Simulation summary

| Formula | Symmetry | System | Theory | E_form [eV per atom] | observed |
|---|---|---|---|---|---|
| monoclinic Bi3SBr3 | C2/m | - | r2SCAN+rVV10 | -0.57 | - |
| orthorhombic Ba5(BO3)3Cl | C222_1 | - | DFT (r2SCAN) | -3.05 | - |
| cubic ZrCu2Hg | Fm-3m | - | DFT (r2SCAN) | -0.15 | - |
| hexagonal Lu3Si4H2 | P-62m | - | DFT (r2SCAN) | -0.47 | - |
| Hg4AuTe5 | Imm2 | no spin | DFT (PBE) | -0.13 | - |
| trigonal CsNbO2F2 | P31m | - | r2SCAN+rVV10 | -3.17 | - |
| tetragonal Ga2GeTe | I-42d | - | r2SCAN+rVV10 | -0.22 | - |
| triclinic AlMo6S8 | P1 | - | DFT (r2SCAN) | -0.84 | - |
| tetragonal Cu2TaS4 | I-42m | - | r2SCAN+rVV10 | -0.63 | - |
| rhombohedral ordered Hf0.5Ti0.5N | R-3m | - | PET-MAD-S 1.6 (machine-learned potential) | -1.94 | - |
| tetragonal K3TaTe4 | P-42_1c | - | DFT (PBE) | -0.79 | - |
| hexagonal Au2Ga | P6_3/mmc | - | MACE-MPA-0 (machine-learned potential) | -0.10 | - |
| hexagonal terbium(III) oxide | P6_3/mmc | - | DFT (r2SCAN) | -3.73 | Tb2O3 (C-type (bcc), Ia-3): formation enthalpy = -1827 kJ/mol, or -3.788 eV/atom (298.15 K) |
| cubic Cu3Rh | Pm-3m | - | DFT (PBEsol) | 0.06 | - |
| tetragonal CsMn4Cl9 | I4_1/a | - | r2SCAN+U+rVV10 | -1.76 | - |
| rhombohedral Li3Lu3Te2O12 | R3 | - | hybrid DFT (HSE06) | -2.30 | - |